At the GGA-PBEsol level, MnCoPtAl intermetallic [F4̄3m, no. 216] shows a unit cell volume (16 atoms) of 206.5 Å³. According to PBE+U, potassium nickel titanium oxide (KNiTiO₄) [Pnma, no. 62] has a unit cell volume (Z = 4) of 356.7 Å³ and a volume per atom of 12.74 Å³.